DFT results

vdW-DF3-opt1 gives Ru₂Rh (P6̄m2) a unit-cell volume of 81.27 Å³ and a number of formula units Z of 2.
r2SCAN+rVV10 gives KN₃ (C2/m) a unit-cell volume (Z = 2) of 126.9 Å³.
r2SCAN gives Tl3Cr2HfSe6 (C2/m) a conventional cell volume (24 atoms) of 595.0 Å³.
HSE12s gives ScMnRh2 (P4/mmm) a unit cell volume (4 atoms) of 61.78 Å³.
r2SCAN predicts that Cs₂RuAsH₆ (Imm2) has a unit-cell volume (Z = 4) of 710.8 Å³ and a volume per atom of 17.77 Å³.
HSE06 gives α-SnO (P4/nmm) a conventional cell volume (4 atoms) of 72.48 Å³.
r2SCAN+rVV10 predicts that Rb₂NpCl₆ (Fm3̄m) has a unit cell volume of 1085 Å³ and a number of formula units Z of 4.
r2SCAN+rVV10 predicts that Rb₃LiCu₂Br₈ (P3̄m1) has a unit cell volume of 431.8 Å³, a number of formula units Z of 1 and a volume per atom of 30.84 Å³.
HSE06 gives CsNO₂ (Amm2) a unit-cell volume (8 atoms) of 170.6 Å³.
r2SCAN+D3(BJ) predicts that Nb₂S (P4/nmm) has a unit cell volume of 101.4 Å³ and a number of formula units Z of 2.
r2SCAN+U predicts that Rb₂CoO₃ (Cmcm) has a volume of the unit cell of 397.9 Å³ and a number of formula units Z of 4.
r2SCAN+rVV10 predicts that Fe₂SiO₃Se (I4/mmm) has a conventional cell volume (Z = 16) of 1863 Å³.
r2SCAN predicts that Ca₃Ag₇Ga₂ (R3̄m) has a unit cell volume (hexagonal axes, Z = 3) of 751.7 Å³.
r2SCAN predicts that Sc₄SbS₃ (R3̄m) has a cell volume (hexagonal axes, Z = 3) of 465.4 Å³.
optPBE-vdW predicts that Ta₆OsRu (C2/m) has a volume of the unit cell of 547.8 Å³, a number of atoms in the cell of 32 and a volume per atom of 17.12 Å³.
PBEsol predicts that Th₂PdAu₃ (P6̄m2) has a unit cell volume (Z = 1) of 129.6 Å³.
PBE predicts that CdZnSeS (I212121) has a unit cell volume of 393.6 Å³, a number of formula units Z of 4 and a volume per atom of 24.60 Å³.
r2SCAN gives TaAs₂ (P6₂22) a volume of the conventional unit cell (Z = 3) of 150.3 Å³.
rVV10 predicts that SbBN₂ (Amm2) has a unit cell volume of 334.2 Å³ and a number of atoms in the cell of 24.
r2SCAN+U predicts that BaNi₂SiO₆ (Cm) has a unit cell volume of 504.8 Å³ and a number of formula units Z of 4.
rMS-RPBEl predicts that Na₂AcLuS₄ (P2/m) has a unit-cell volume (Z = 1) of 203.7 Å³.
SCAN+rVV10 predicts that fergusonite YNbO₄ (C2/c) has a conventional cell volume (Z = 4) of 292.1 Å³ and a volume per atom of 12.17 Å³.
PBE gives NbWCr₂N₂ (P4mm) a unit cell volume of 65.93 Å³ and a number of formula units Z of 1.
PBEsol predicts that MgZr₃ (Fmmm) has a cell volume V of 346.0 Å³ and a number of atoms in the cell of 16.